Calculated properties

Compound  Space group  Method  Calculated minimum direct energy gap [eV]  Theoretical density [g/cm^3]  Decomposition energy (negative if stable) [meV per atom]
MgGeO2(OH)2  Pm  HSE06+D3  5.62  4.40  33